DFT results

With DFT-PBEsol, we obtain for monoclinic In₆PBi₂Sb₃ in Cm a unit cell volume of 815.4 Å³ and a number of formula units Z of 2. Calculations on tetragonal NiBiO₄ in I4₁md with r2SCAN+U yield a unit cell volume of 281.8 Å³ and a number of atoms in the cell of 24. Calculations on TlPtAsO6 in P312 with DFT-PBEsol yield a unit cell volume of 106.0 Å³ and a number of formula units Z of 1. Calculations on orthorhombic Mo₂WNbGe₈ in Pmmm with PET-OMAD-S (machine-learned potential) yield a unit cell volume (12 atoms) of 181.2 Å³ and a volume per atom of 15.10 Å³. With MACE-MPA-0 (machine-learned potential), we obtain for A-type gadolinium(III) oxide a unit cell volume (Z = 1) of 72.16 Å³ and a volume per atom of 14.43 Å³. With r2SCAN+rVV10, we obtain for CsYMgTe2S in Cmcm a unit cell volume (24 atoms) of 798.5 Å³ and a volume per atom of 33.27 Å³. With DFT-HSE06, we obtain for tetragonal MoSc₂O₆ in P4₂/mnm a unit cell volume (Z = 2) of 208.6 Å³. With PET-MAD-S 1.6 (machine-learned potential), we obtain for LiPd2Sn in Fm-3m a unit cell volume (16 atoms) of 249.8 Å³ and a volume per atom of 15.61 Å³.